Computed values

Compound  Symmetry  System  Method  Result
BeCdHgSe3  P3m1, no. 156  -  PBEsol  lowest optical-branch frequency at the BZ center (negative for an imaginary mode) 24.30 1/cm; lattice thermal conductivity perpendicular to the c axis at 300 K 1.270 W m-1 K-1
HfZrSnTe6  P3m1, no. 156  -  r2SCAN+rVV10  lowest optical-branch frequency at the BZ center (negative for an imaginary mode) 15.93 1/cm
SnGe4Si  Imm2, no. 44  at 3 GPa  PBEsol  lowest optical-branch frequency at the BZ center (negative for an imaginary mode) 52.11 1/cm
Ga5N3As2  R3m, no. 160  on the lattice of Ga5N3P2  PET-OMat-S (machine-learned potential)  lowest optical-branch frequency at the BZ center (negative for an imaginary mode) 46.21 1/cm
NOCl  P21/c  at 6 GPa  LDA  lowest optical-branch frequency at the BZ center (negative for an imaginary mode) 65.75 1/cm
HfZrZnIn  I4/mmm  at 15 GPa  PBEsol  lowest optical-branch frequency at the BZ center (negative for an imaginary mode) 89.65 1/cm
CdHg2ZnS4  Cm  -1% uniaxial strain along [100]  PET-OMat-S (machine-learned potential)  lowest optical-branch frequency at the BZ center (negative for an imaginary mode) 23.43 1/cm
Ag2ZnSiO4  Pc, no. 7  -0.5% uniaxial strain along [001]  PET-MAD-S 1.6 (machine-learned potential)  lowest optical-branch frequency at the BZ center (negative for an imaginary mode) 45.15 1/cm